Simulation summary

a-Ti69Al25B6 by r2SCAN (remark: a learned potential made the glass; some cells are partly ordered; not converged) → thermopower at 300 K 2.9 μV/K